Simulation summary

Within r2SCAN, CuAl2Co in P4/mmm (remark: other calculations of this phase find no net moment) is found to have a net moment per formula unit of 0.68 μB.

NiCd15O16 in Im-3m was studied in HSE06 (remark: the magnetic order is undecided), where its magnetic moment per formula unit equals 2.00 μB.